Calculated properties

tetragonal Na₂Zn (I4/mmm) / r2SCAN / net magnetisation: 0.00 μB per formula unit
tetragonal Sr₃Nd₂Al₂O₉ (I4/mmm) / r2SCAN+rVV10 (remark: 4f moments left out) / net magnetisation: 0.00 μB per formula unit
tetragonal EuCo₄Sb₃ (P4/mmm) / PBEsol (remark: another spin order may be lower) / net magnetisation: 7.24 μB per formula unit
Ti3O4 (I4/mmm) / r2SCAN / net magnetisation: 0.00 μB per formula unit
tetragonal Ni₆IrCu (P4/nmm) / r2SCAN / net magnetisation: 5.14 μB per formula unit
rhombohedral Zr₂MnZn₃ (R-3m) / optB86b-vdW / net magnetisation: 0.00 μB per formula unit
tetragonal KPt₂P₂ (I4/mmm) / r2SCAN / net magnetisation: 0.00 μB per formula unit
triclinic CoPt₄Cu₃ (P1) / PBEsol (remark: another spin order may be lower) / net magnetisation: 2.32 μB per formula unit
cubic Ca₃SnTe₄ (Pm-3m) / r2SCAN / net magnetisation: 0.00 μB per formula unit
trigonal Sc₆Mg₂B₈F (P3m1) / PBEsol / net magnetisation: 0.00 μB per formula unit
orthorhombic Be₅TiN₄ (Pmmn) / r2SCAN / net magnetisation: 0.00 μB per formula unit
monoclinic FeAsP (P2/m) / r2SCAN / net magnetisation: 0.00 μB per formula unit
tetragonal U₂RuC₂ (I4/mmm) / PBEsol+SOC / net magnetisation: 0.16 μB per formula unit
tetragonal MgNiMnF₆ (P4₂nm) / r2SCAN+U (remark: the magnetic order is undecided) / net magnetisation: 0.00 μB per formula unit
cubic Gd₃Au₃Sb₄ (I-43d) / r2SCAN+rVV10 / net magnetisation: 0.00 μB per formula unit
TiNb4S9 (P63/mmc) / LDA / net magnetisation: 0.00 μB per formula unit
Cu2MnIn (Fm-3m) / BEEF-vdW / net magnetisation: 3.90 μB per formula unit
Nb2CoIr2 (Cmmm) / r2SCAN / net magnetisation: 0.00 μB per formula unit
W2Mo (I4/mmm) / r2SCAN / net magnetisation: 0.00 μB per formula unit
trigonal SrGeTeO₆ (P312) / r2SCAN / net magnetisation: 0.00 μB per formula unit
tetragonal RbKFeF₄ (P4/mmm) / PBE+U / net magnetisation: 0.00 μB per formula unit
cubic Ni₃In (Pm-3m) / r2SCAN / net magnetisation: 0.9 μB per formula unit
monoclinic Ca₂Sn₃O₈ (C2/m) / r2SCAN / net magnetisation: 0.00 μB per formula unit
triclinic CuFe₂GeC₂O₄F₁₂ (P-1) / r2SCAN+rVV10 (remark: the magnetic order is undecided) / net magnetisation: 1.00 μB per formula unit